DFT results

r2SCAN+U run on LiO3W (space group #12) finished: energy above hull = 58 meV/atom, density = 7.00 g/cm³
r2SCAN+rVV10 run on ClF3Sb (space group #6) finished: energy above hull = 49 meV/atom, cohesive energy = 3.44 eV/atom, density = 3.82 g/cm³, formation energy with spin-orbit coupling = -2.075 eV/atom
r2SCAN+rVV10 run on potassium tetrachloroplatinate (K2PtCl4) (space group #123) finished: energy above hull = 16 meV/atom, cohesive energy = 3.50 eV/atom, density = 3.52 g/cm³, formation energy with spin-orbit coupling = -1.608 eV/atom [experiment: density 3.38 g/cm³ (tetragonal, 298 K), formation enthalpy -254.7 kcal/mol (298 K)]
r2SCAN meta-GGA run on B6CLi (space group #38) finished: energy above hull = 0.0 meV/atom, cohesive energy = 6.07 eV/atom, density = 2.34 g/cm³
r2SCAN+rVV10 run on C36H24N6O8S4Zn2 (space group #2) finished: energy above hull = 241 meV/atom, cohesive energy = 5.21 eV/atom, density = 1.72 g/cm³
r2SCAN+rVV10 run on As2Cl9Cs3 (space group #164) finished: energy above hull = 0.0 meV/atom, cohesive energy = 3.05 eV/atom, density = 3.49 g/cm³
r2SCAN+U run on Fe8MnO16Zn3 (space group #115) finished: energy above hull = 0.0 meV/atom, density = 5.21 g/cm³
r2SCAN+U run on CoFe2(AsO4)2(OH)2·4H2O (space group #14) finished: energy above hull = 0.0 meV/atom, density = 3.34 g/cm³
r2SCAN+rVV10 run on ZrTe2I2 (space group C2/m) finished: energy above hull = 13 meV/atom, cohesive energy = 3.63 eV/atom, density = 5.68 g/cm³, formation energy with spin-orbit coupling = -0.843 eV/atom
r2SCAN+rVV10 run on Cl5GeNaSn (space group #15) finished: energy above hull = 55 meV/atom, cohesive energy = 3.20 eV/atom, density = 2.92 g/cm³, formation energy with spin-orbit coupling = -1.298 eV/atom
r2SCAN meta-GGA run on M'-LuTaO4 (space group P2/c) finished: energy above hull = 0.0 meV/atom, cohesive energy = 7.47 eV/atom, density = 9.77 g/cm³, formation energy with spin-orbit coupling = -3.519 eV/atom [experiment: LuTaO4 (phase not stated): density 9.75 g/cm³]
r2SCAN meta-GGA run on BaY2Si2O7F2 (space group P-1) finished: energy above hull = 0.0 meV/atom, cohesive energy = 6.61 eV/atom, density = 4.63 g/cm³
r2SCAN meta-GGA run on TbCl2F (space group C2/c) (remark: 4f levels left out) finished: energy above hull = 2 meV/atom, density = 4.99 g/cm³
r2SCAN meta-GGA run on zircon-type yttrium arsenate (space group #141) finished: energy above hull = 0.0 meV/atom, cohesive energy = 5.68 eV/atom, density = 4.81 g/cm³ [experiment: density 4.87 g/cm³ (chernovite)]
r2SCAN meta-GGA run on B4Co11Er3 (space group #191) finished: energy above hull = 31 meV/atom, density = 9.50 g/cm³, net moment without 4f moments = 10.44 μB per formula unit
r2SCAN+U run on FeO16P4Sb3 (space group #6) finished: energy above hull = 73 meV/atom, density = 4.14 g/cm³, formation energy with spin-orbit coupling = -2.063 eV/atom